## BaGe₆ (Cmcm)
PBEsol results
unit cell volume (28 atoms): 653.9 Å³
volume per atom: 23.35 Å³

## Sr3LaSi8 (P-4m2)
r²SCAN results
unit cell volume: 271.1 Å³
number of atoms in the cell: 12

## Pb₃Zn₂S₅ (R3m)
r²SCAN+rVV10 results
unit cell volume (hexagonal axes): 724.9 Å³
number of atoms in the cell: 30

## CaZn4Si3 (P4/mmm)
r²SCAN results
unit cell volume (8 atoms): 139.4 Å³

## Zr₄AgIn₃ (P4/mmm)
r²SCAN results
unit cell volume (Z = 1): 170.9 Å³
volume per atom: 21.37 Å³

## ScClI₂ (C2/m)
PET-MAD-S 1.6+D3(BJ) (machine-learned potential) results
unit cell volume (Z = 4): 571.4 Å³
volume per atom: 35.71 Å³

## ReWSe₃Te (P3m1)
r²SCAN+D3(BJ)-ATM results
unit cell volume: 129.7 Å³
number of formula units Z: 1

## Zr₂AlB (R3̄m)
r²SCAN+rVV10 results
unit cell volume (hexagonal axes): 218.6 Å³
number of formula units Z: 3

## beta-CuI (P6₃mc)
GFN1-xTB (tight binding) results
unit cell volume: 118.9 Å³
number of atoms in the cell: 4

## Ni₂WO₅ (P1̄)
r²SCAN+rVV10 results
unit cell volume: 164.5 Å³
number of atoms in the cell: 16

## YRuIr (Imma)
PBEsol results
unit cell volume (12 atoms): 208.5 Å³

## Ba₄PoTe₃ (Pm3̄m)
r²SCAN results
unit cell volume (8 atoms): 358.1 Å³

## SrZnAsH (P3m1)
r²SCAN+SOC results
unit cell volume (Z = 1): 74.21 Å³
volume per atom: 18.55 Å³

## ClF (P2₁/c)
rev-vdW-DF2 results
unit cell volume (Z = 4): 148.8 Å³
volume per atom: 18.60 Å³

## In₂GaAlAs₃N (Pm)
MACE-MPA-0 (machine-learned potential) results
unit cell volume (Z = 1): 180.3 Å³
volume per atom: 22.54 Å³

## ordered Mg₀.₂₅Zn₀.₇₅Rh (R3̄m)
r²SCAN results
unit cell volume (hexagonal axes, 24 atoms): 326.6 Å³

## SnCSi₆ (I2₁2₁2₁)
PBEsol results
unit cell volume: 583.2 Å³
number of atoms in the cell: 32

## CoZrO₃ (R3c)
PBE+U results
remark: doubtful: the run may have ended in a false, metastable or unconverged electronic or spin state
unit cell volume (hexagonal axes, 30 atoms): 352.0 Å³

## Ba2IrNiO6 (Fm-3m)
PET-OMat-S (machine-learned potential) results
unit cell volume: 542.7 Å³
number of atoms in the cell: 40
volume per atom: 13.57 Å³

## AlPSiS (P3m1)
LDA results
unit cell volume (Z = 1): 82.15 Å³
volume per atom: 20.54 Å³

## Cd2AgSn2 (I41/amd)
PBEsol results
unit cell volume (Z = 4): 479.8 Å³
volume per atom: 23.99 Å³

## Cu₃AuPd₆ (C2)
EAM (force field) results
unit cell volume (20 atoms): 284.4 Å³
volume per atom: 14.22 Å³

## ordered Sc₀.₈₇₅Ga₀.₁₂₅N (C2/m)
PBE results
unit cell volume (32 atoms): 361.3 Å³
volume per atom: 11.29 Å³

## MnTaN2 (P-6m2)
PBE results
remark: not the ground state
unit cell volume: 39.97 Å³
number of formula units Z: 1

## NaAgMnTe2 (Fdd2)
r²SCANh results
unit cell volume: 1223 Å³
number of formula units Z: 8

## ZrPdTe₄ (P3̄m1)
PET-OMat-S (machine-learned potential) results
unit cell volume (6 atoms): 171.3 Å³

## Cd₆S₂SeTe₃ (P3m1)
HSE06 results
unit cell volume (Z = 1): 369.7 Å³
volume per atom: 30.81 Å³

## B2 PdMn (Pm-3m)
PBEsol results
remark: not the ground state
unit cell volume (2 atoms): 28.91 Å³

## Ba₂HfGeO₆ (P4/mmm)
LDA results
unit cell volume: 127.9 Å³
number of formula units Z: 1
volume per atom: 12.79 Å³

## Ta₃Mn₈Si (P3m1)
r²SCAN results
unit cell volume: 161.8 Å³
number of atoms in the cell: 12

## Sc₆AsS₅ (C2/m)
PBEsol results
unit cell volume (Z = 2): 420.2 Å³

## Zr2MoPd (P4/mmm)
r²SCAN results
unit cell volume: 74.11 Å³
number of formula units Z: 1